crystal	symmetry	functional	elastic constant (C44) [GPa]	elastic constant (C55) [GPa]	elastic constant (C66) [GPa]
orthorhombic BeCdSe$_2$	Pmc2$_1$, #26	DFT (r2SCAN)	25.8	22.9	22.0